We ran r²SCAN+rVV10 on triclinic C<sub>14</sub>H<sub>24</sub>F<sub>4</sub>N<sub>4</sub>Ti [P-1] and found that its electron effective mass along the a axis is 18 m_0. We ran r²SCAN+U on monoclinic AgCrO<sub>2</sub>F<sub>2</sub> [P2<sub>1</sub>/m] and found that its m<sub>e</sub>* at 6° from the ab-plane normal is 3.5 m_0, its electron mass parallel to the b-axis is 7.7 m_0 and its effective electron mass at 6° to the a direction is 11 m_0. We ran r²SCAN+rVV10 on monoclinic CaY<sub>2</sub>Se<sub>2</sub>S<sub>2</sub> [P2/m] and found that its electron mass parallel to the b-axis is 0.34 m_0, its electron effective mass along a direction 2° from [101] is 0.35 m_0 and its electron effective mass along a direction 2° from [10−1] is 1.1 m_0.